formula, symmetry, case, theory, E_g (G0W0/HSE06) [eV], smallest same-spin direct gap from G0W0 on top of HSE06 [eV], energy separation between spin-up and spin-down conduction band minima from one-shot GW on HSE06 [eV], exchange splitting of the valence band maximum from G0W0 on top of HSE06 [eV]
MnScO3, Cc, start: HSE06, G0W0@HSE06, 2.34, 2.39, 1.81, 2.18
cobalt monochloride, P63/mmc, start: HSE06, G0W0@HSE06, 1.69, 1.69, 0.00, 0.00
Cr(OH)2, C2/m, start: HSE06, G0W0@HSE06, 4.41, 4.62, 0.00, 0.00
NaLiMnO2, P-4m2, start: HSE06, G0W0@HSE06, 3.18, 3.35, 0.00, 0.00